Simulation summary

With r2SCAN+rVV10, we obtain for C11H14N2OS in P-1 a C 2p orbital occupancy per atom of 2.8, a normalized first moment of the occupied C 2p projected density of states about the VBM of -4.77 eV, a H 1s orbital occupancy per atom of 0.6, a normalized first moment of the occupied H 1s projected density of states about the VBM of -5.40 eV, an O 2p orbital occupancy per atom of 4.6 and a normalized first moment of the occupied O 2p projected density of states about the VBM of -3.73 eV. With r2SCAN+rVV10, we obtain for Tl3Pb2NpSe6 in C2/m, No. 12 a Tl 6s orbital occupancy per atom of 1.9, a normalized first moment of the occupied Tl 6s projected density of states about the VBM of -4.27 eV, a Tl 6p orbital occupancy per atom of 1.0, a Pb 6s orbital occupancy per atom of 1.9, a normalized first moment of the occupied Pb 6s projected density of states about the VBM of -6.88 eV and a Pb 6p orbital occupancy per atom of 1.6. Calculations on Sc2NbRu3 in Cmmm with DFT (r2SCAN) yield a Sc 3d orbital occupancy per atom of 1.8, a mean energy of the filled scandium 3d states measured from the Fermi level of -2.08 eV, a Nb 4d orbital occupancy per atom of 4.0, a mean energy of the filled niobium 4d states measured from the Fermi level of -2.95 eV, a Ru 4d orbital occupancy per atom of 7.4 and a mean energy of the filled ruthenium 4d states measured from the Fermi level of -2.28 eV. Calculations on Pd14PtCu in Amm2, No. 38 with DFT (r2SCAN) yield a Pd 4d orbital occupancy per atom of 9.3, a mean energy of the filled palladium 4d states measured from the Fermi level of -2.61 eV, a Pt 5d orbital occupancy per atom of 9.0, a mean energy of the filled platinum 5d states measured from the Fermi level of -3.03 eV, a Cu 3d orbital occupancy per atom of 9.8 and a mean energy of the filled copper 3d states measured from the Fermi level of -1.86 eV. With DFT (r2SCAN), we obtain for Zr3Pt2CuAl3 in P-62m, No. 189 a Zr 4d orbital occupancy per atom of 3.0, a mean energy of the filled zirconium 4d states measured from the Fermi level of -2.72 eV, a Pt 5d orbital occupancy per atom of 8.9, a mean energy of the filled platinum 5d states measured from the Fermi level of -4.31 eV, a Cu 3d orbital occupancy per atom of 9.6 and a mean energy of the filled copper 3d states measured from the Fermi level of -4.20 eV. With r2SCAN+U, we obtain for KPuO2(CO3) in P6_3/mmc, No. 194 a K 3p orbital occupancy per atom of 6.0, a normalized first moment of the occupied K 3p projected density of states about the VBM of -12.26 eV, a Pu 6d orbital occupancy per atom of 1.4, a normalized first moment of the occupied Pu 6d projected density of states about the VBM of -3.93 eV, a Pu 5f orbital occupancy per atom of 5.1 and a normalized first moment of the occupied Pu 5f projected density of states about the VBM of -0.98 eV. Calculations on AgCuS2 in Pmmm with DFT (r2SCAN) yield an Ag 4d orbital occupancy per atom of 9.7, a mean energy of the filled silver 4d states measured from the Fermi level of -4.41 eV, a Cu 3d orbital occupancy per atom of 9.5, a mean energy of the filled copper 3d states measured from the Fermi level of -3.29 eV, a S 3p orbital occupancy per atom of 4.7 and a mean energy of the filled sulfur 3p states measured from the Fermi level of -3.78 eV. Calculations on Rh5PdGa6 in Immm with DFT (r2SCAN) yield a Ga 4p orbital occupancy per atom of 2.0 and a mean energy of the filled gallium 4p states measured from the Fermi level of -4.86 eV. Calculations on C15H9F3O2 in P2_1, No. 4 with r2SCAN+rVV10 yield a C 2p orbital occupancy per atom of 2.7, a normalized first moment of the occupied C 2p projected density of states about the VBM of -4.57 eV, a H 1s orbital occupancy per atom of 0.7, a normalized first moment of the occupied H 1s projected density of states about the VBM of -5.35 eV, an O 2p orbital occupancy per atom of 4.6 and a normalized first moment of the occupied O 2p projected density of states about the VBM of -2.99 eV. Calculations on Ti2Co2In in Immm with DFT (r2SCAN) yield a Ti 3d orbital occupancy per atom of 2.9, a mean energy of the filled titanium 3d states measured from the Fermi level of -1.96 eV, a Co 3d orbital occupancy per atom of 7.8, a mean energy of the filled cobalt 3d states measured from the Fermi level of -2.38 eV, an In 5s orbital occupancy per atom of 1.2 and a mean energy of the filled indium 5s states measured from the Fermi level of -6.87 eV. Calculations on Bi3V16O32 in P1, No. 1 with r2SCAN+U yield a Bi 6s orbital occupancy per atom of 1.8, a normalized first moment of the occupied Bi 6s projected density of states about the VBM of -10.58 eV, a Bi 6p orbital occupancy per atom of 1.7, a normalized first moment of the occupied Bi 6p projected density of states about the VBM of -4.06 eV, a V 3d orbital occupancy per atom of 3.0 and a normalized first moment of the occupied V 3d projected density of states about the VBM of -3.35 eV. With r2SCAN+U, we obtain for BiMnAlO5 in Pbam, No. 55 a Bi 6s orbital occupancy per atom of 1.8, a normalized first moment of the occupied Bi 6s projected density of states about the VBM of -8.29 eV, a Bi 6p orbital occupancy per atom of 1.2, a normalized first moment of the occupied Bi 6p projected density of states about the VBM of -4.53 eV, a Mn 3d orbital occupancy per atom of 4.8 and a normalized first moment of the occupied Mn 3d projected density of states about the VBM of -4.89 eV. With r2SCAN+U, we obtain for Lu2CuB4O10 in P2_1/c, No. 14 a B 2p orbital occupancy per atom of 1.0, a normalized first moment of the occupied B 2p projected density of states about the VBM of -5.82 eV, an O 2p orbital occupancy per atom of 4.9 and a normalized first moment of the occupied O 2p projected density of states about the VBM of -3.50 eV. Calculations on ThTa2O7 in C2/m with DFT (r2SCAN) yield a Th 6d orbital occupancy per atom of 1.3, a normalized first moment of the occupied Th 6d projected density of states about the VBM of -3.27 eV, a Th 5f orbital occupancy per atom of 0.6, a normalized first moment of the occupied Th 5f projected density of states about the VBM of -1.96 eV, a Ta 5d orbital occupancy per atom of 2.3 and a normalized first moment of the occupied Ta 5d projected density of states about the VBM of -3.97 eV. Calculations on Ti2PdZn in I4/mmm, No. 139 with DFT (r2SCAN) yield a Ti 3d orbital occupancy per atom of 3.0, a mean energy of the filled titanium 3d states measured from the Fermi level of -1.56 eV, a Pd 4d orbital occupancy per atom of 9.3, a mean energy of the filled palladium 4d states measured from the Fermi level of -3.70 eV, a Zn 3d orbital occupancy per atom of 9.9 and a mean energy of the filled zinc 3d states measured from the Fermi level of -7.24 eV. With DFT (r2SCAN), we obtain for Lu4(Te4O10)(SO4)4 in P-1 a Te 5p orbital occupancy per atom of 1.9, a normalized first moment of the occupied Te 5p projected density of states about the VBM of -3.70 eV, a S 3p orbital occupancy per atom of 1.2, a normalized first moment of the occupied S 3p projected density of states about the VBM of -6.42 eV, an O 2p orbital occupancy per atom of 4.9 and a normalized first moment of the occupied O 2p projected density of states about the VBM of -2.65 eV. With DFT (r2SCAN), we obtain for Co6Ni3Ir in P21/m a Co 3d orbital occupancy per atom of 7.7, a mean energy of the filled cobalt 3d states measured from the Fermi level of -2.82 eV, a Ni 3d orbital occupancy per atom of 8.8, a mean energy of the filled nickel 3d states measured from the Fermi level of -2.40 eV, an Ir 5d orbital occupancy per atom of 8.1 and a mean energy of the filled iridium 5d states measured from the Fermi level of -3.74 eV. With r2SCAN+U, we obtain for RbNp2F8 in C2/m, No. 12 a F 2p orbital occupancy per atom of 5.5 and a normalized first moment of the occupied F 2p projected density of states about the VBM of -5.41 eV. With DFT (r2SCAN), we obtain for BaAg8Al4 in I4/mmm, No. 139 a Ba 5p orbital occupancy per atom of 6.0, a mean energy of the filled barium 5p states measured from the Fermi level of -13.28 eV, an Ag 4d orbital occupancy per atom of 9.8, a mean energy of the filled silver 4d states measured from the Fermi level of -5.18 eV, an Al 3p orbital occupancy per atom of 2.8 and a mean energy of the filled aluminum 3p states measured from the Fermi level of -3.22 eV. Calculations on La4Pd3Te8 in P-4m2, No. 115 with r2SCAN+rVV10 yield a La 5d orbital occupancy per atom of 2.0, a La 4f orbital occupancy per atom of 0.2, a mean energy of the filled lanthanum 4f states measured from the Fermi level of -1.86 eV, a Pd 4d orbital occupancy per atom of 9.4, a mean energy of the filled palladium 4d states measured from the Fermi level of -2.97 eV and a Te 5s orbital occupancy per atom of 1.7. Calculations on MnCu6Au2 in C2/m, No. 12 with DFT (r2SCAN) yield a Mn 3d orbital occupancy per atom of 5.5, a mean energy of the filled manganese 3d states measured from the Fermi level of -3.37 eV, a Cu 3d orbital occupancy per atom of 9.8, a mean energy of the filled copper 3d states measured from the Fermi level of -2.86 eV, an Au 5d orbital occupancy per atom of 9.7 and a mean energy of the filled gold 5d states measured from the Fermi level of -5.28 eV. Calculations on La10RuAl3 in P6_3/mmc, No. 194 with DFT (r2SCAN) yield a La 5d orbital occupancy per atom of 2.2, a mean energy of the filled lanthanum 5d states measured from the Fermi level of -1.25 eV, a La 4f orbital occupancy per atom of 0.1, a mean energy of the filled lanthanum 4f states measured from the Fermi level of -1.06 eV, a Ru 4d orbital occupancy per atom of 7.4 and a mean energy of the filled ruthenium 4d states measured from the Fermi level of -2.25 eV. Calculations on TiRhPtSn in I-4m2, No. 119 with DFT (r2SCAN) yield a Ti 3d orbital occupancy per atom of 2.8, a mean energy of the filled titanium 3d states measured from the Fermi level of -2.63 eV, a Rh 4d orbital occupancy per atom of 8.4, a mean energy of the filled rhodium 4d states measured from the Fermi level of -3.12 eV, a Pt 5d orbital occupancy per atom of 9.0 and a mean energy of the filled platinum 5d states measured from the Fermi level of -4.41 eV. With DFT (r2SCAN), we obtain for Lu2Mo3Si4 in Pnma, No. 62 a Si 3p orbital occupancy per atom of 2.8 and a mean energy of the filled silicon 3p states measured from the Fermi level of -3.72 eV. Calculations on LaRuZnGa2 in P4/mmm, No. 123 with DFT (r2SCAN) yield a Zn 3d orbital occupancy per atom of 10, a mean energy of the filled zinc 3d states measured from the Fermi level of -7.16 eV, a Ga 4s orbital occupancy per atom of 1.2, a mean energy of the filled gallium 4s states measured from the Fermi level of -6.44 eV, a Ga 4p orbital occupancy per atom of 2.0 and a mean energy of the filled gallium 4p states measured from the Fermi level of -2.75 eV. Calculations on Y3Ir2Al3 in Pnma with DFT (r2SCAN) yield an Y 4d orbital occupancy per atom of 2.0, a mean energy of the filled yttrium 4d states measured from the Fermi level of -2.25 eV, an Ir 5d orbital occupancy per atom of 8.2, a mean energy of the filled iridium 5d states measured from the Fermi level of -2.97 eV, an Al 3p orbital occupancy per atom of 2.2 and a mean energy of the filled aluminum 3p states measured from the Fermi level of -2.72 eV. With r2SCAN+rVV10, we obtain for Rb3Sc3SnSe8 in R-3m a Rb 4p orbital occupancy per atom of 6.0, a normalized first moment of the occupied Rb 4p projected density of states about the VBM of -10.88 eV, a Sc 3d orbital occupancy per atom of 1.6, a Sn 5s orbital occupancy per atom of 1.3, a normalized first moment of the occupied Sn 5s projected density of states about the VBM of -7.40 eV and a Sn 5p orbital occupancy per atom of 2.0. Calculations on Na2UGeSe4 in P2/m with r2SCAN+rVV10 yield a U 6d orbital occupancy per atom of 2.4, a U 5f orbital occupancy per atom of 2.9, a normalized first moment of the occupied U 5f projected density of states about the VBM of -0.90 eV, a Ge 4s orbital occupancy per atom of 1.9, a normalized first moment of the occupied Ge 4s projected density of states about the VBM of -6.71 eV and a Ge 4p orbital occupancy per atom of 1.8. Calculations on Mg2Rh5BeB2 in P4/mbm, No. 127 with DFT (r2SCAN) yield a Rh 4d orbital occupancy per atom of 8.4, a mean energy of the filled rhodium 4d states measured from the Fermi level of -2.79 eV, a B 2p orbital occupancy per atom of 2.4 and a mean energy of the filled boron 2p states measured from the Fermi level of -4.63 eV. With DFT (r2SCAN), we obtain for TiFeIn5 in P4/mmm a Ti 3d orbital occupancy per atom of 3.0, a mean energy of the filled titanium 3d states measured from the Fermi level of -1.57 eV, a Fe 3d orbital occupancy per atom of 6.9, a mean energy of the filled iron 3d states measured from the Fermi level of -2.55 eV, an In 5s orbital occupancy per atom of 1.1 and a mean energy of the filled indium 5s states measured from the Fermi level of -6.18 eV. Calculations on La5Ga2Te2 in Cmce, No. 64 with r2SCAN+rVV10 yield a Ga 4p orbital occupancy per atom of 2.2, a mean energy of the filled gallium 4p states measured from the Fermi level of -1.15 eV, a Te 5s orbital occupancy per atom of 1.6, a mean energy of the filled tellurium 5s states measured from the Fermi level of -12.02 eV, a Te 5p orbital occupancy per atom of 4.4 and a mean energy of the filled tellurium 5p states measured from the Fermi level of -3.80 eV. With r2SCAN+rVV10, we obtain for C15H18N2O2 in P1, No. 1 a C 2p orbital occupancy per atom of 2.8, a normalized first moment of the occupied C 2p projected density of states about the VBM of -4.88 eV, a H 1s orbital occupancy per atom of 0.7, a normalized first moment of the occupied H 1s projected density of states about the VBM of -5.31 eV, an O 2p orbital occupancy per atom of 4.7 and a normalized first moment of the occupied O 2p projected density of states about the VBM of -3.27 eV.